Calculated properties

When cubic gadolinium gallium carbide Gd3GaC (Pm-3m) is calculated with r²SCAN, the volume of the unit cell is 118.1 Å³ and the number of atoms in the cell is 5. When monoclinic Cr(NH3)2F3 (C2/m) is calculated with r2SCAN+rVV10, the volume of the unit cell is 193.9 Å³, the number of atoms in the cell is 24 and the volume per atom is 8.080 Å³. We ran r²SCAN on tetragonal Ru-Zn-Al compound Ru2ZnAl3 (P4/mmm) and found that its volume of the unit cell (6 atoms) is 81.90 Å³ and its volume per atom is 13.65 Å³. We ran r²SCAN on NbAs (Pnma) and found that its volume of the unit cell (8 atoms) is 144.6 Å³ and its volume per atom is 18.08 Å³.